DFT results

formula  space group  system  functional  remark  result
2H-MoSe2  -  Fe on the Mo site  r2SCAN+rVV10 with HSE06 band edges  The perfect crystal gains by a distortion that a defect or a carrier set off in another calculation, so it is probably unstable at 0 K, and these numbers are for the undistorted form  charge-state transition level (0/+) referenced to the VBM 0.33 eV; charge-state transition level (0/+) under the CBM 1.14 eV; charge-state transition level (-/0) referenced to the VBM 0.84 eV; charge-state transition level (-/0) under the CBM 0.63 eV; charge-state transition level (2-/-) referenced to the VBM 1.15 eV; charge-state transition level (2-/-) under the CBM 0.32 eV
high-temperature monoclinic BiPO4  -  Bi vacancy  r2SCAN with HSE06 band edges  -  charge-state transition level (3-/2-) referenced to the VBM 2.13 eV; charge-state transition level (3-/2-) under the CBM 3.16 eV
ordered BaSe0.25S0.75  No. 65  Se vacancy  HSE06  further charges may be stable  charge-state transition level (+/2+) referenced to the VBM 1.76 eV; charge-state transition level (+/2+) under the CBM 1.23 eV; charge-state transition level (0/+) referenced to the VBM 2.90 eV; charge-state transition level (0/+) under the CBM 0.09 eV
baddeleyite-type TiO2  -  O vacancy, reduced coordinates (0.44, 0.18, 0.65), position 4e  DD-RSH-CAM  further charges may be stable  charge-state transition level (+/2+) referenced to the VBM 3.43 eV; charge-state transition level (+/2+) under the CBM 1.03 eV
orthorhombic LaYO3  Pnma  Cl on O's site, site 8d at 0.19 0.57 0.69  HSE06  further charges may be stable  charge-state transition level (0/+) referenced to the VBM 5.19 eV; charge-state transition level (0/+) under the CBM 1.14 eV; charge-state transition level (-/0) referenced to the VBM 5.50 eV; charge-state transition level (-/0) under the CBM 0.84 eV
BaSrO2  R-3m  interstitial O  r2SCAN with HSE06 band edges  -  charge-state transition level (2-/0) referenced to the VBM 2.59 eV; charge-state transition level (2-/0) under the CBM 1.41 eV
Ag2O3  No. 43  F on the O site, crystallographic site 8a located at 0, 0, 0.09  r2SCAN with HSE06 band edges  further charges may be stable  charge-state transition level (0/+) referenced to the VBM 1.47 eV; charge-state transition level (0/+) under the CBM 0.28 eV
chalcopyrite CuBSe2  -  N on the Se site  r2SCAN with HSE06 band edges  -  charge-state transition level (-/0) referenced to the VBM 0.07 eV; charge-state transition level (-/0) under the CBM 2.33 eV
orthorhombic inverse perovskite Sr3SiO  -  Dy on the Sr site, crystallographic site 4c, frac. coords. [0.01, 0.25, 0.06]  r2SCAN+rVV10 with HSE06 band edges  4f levels left out  charge-state transition level (0/+) referenced to the VBM 0.70 eV; charge-state transition level (0/+) under the CBM 0.01 eV
Zn2Sr2As3  No. 12  Te on the As site, lattice site 4i, frac. coords [0.35, 0, 0.71]  HSE06  -  charge-state transition level (0/+) referenced to the VBM 0.64 eV; charge-state transition level (0/+) under the CBM 0.01 eV
Ge  -  Si–vacancy pair (Si_Ge–V_Ge)  r²SCAN  -  charge-state transition level (2-/-) referenced to the VBM 0.26 eV; charge-state transition level (3-/2-) referenced to the VBM 0.43 eV
MgP4  No. 14  Se on the P site, reduced coordinates (0.25, 0.21, 0.75), position 4e  HSE06  -  charge-state transition level (0/+) referenced to the VBM 1.14 eV; charge-state transition level (0/+) under the CBM 0.06 eV